Calculated properties

triclinic ordered Hf<sub>0.5</sub>Ti<sub>0.5</sub>O<sub>2</sub> (P-1, No. 2)
functional: r2SCAN+DMFT at 600 K, paramagnetic
largest instantaneous local magnetic moment along one axis from DMFT: 1.14 μ_B
largest long-lived local moment along one axis in paramagnetic DMFT: 0.00 μ_B

monoclinic Ag<sub>3</sub>F<sub>8</sub> (P2<sub>1</sub>/c, No. 14)
functional: r2SCAN+DMFT at 600 K, paramagnetic
largest instantaneous local magnetic moment along one axis from DMFT: 0.95 μ_B
largest long-lived local moment along one axis in paramagnetic DMFT: 0.87 μ_B
theoretical energy gap of the paramagnetic state from dynamical mean-field theory: 1.9 eV

monoclinic CuMnGaSe<sub>3</sub> (Cm, No. 8)
functional: r2SCAN+DMFT at 600 K, paramagnetic
largest instantaneous local magnetic moment along one axis from DMFT: 4.80 μ_B
largest long-lived local moment along one axis in paramagnetic DMFT: 4.78 μ_B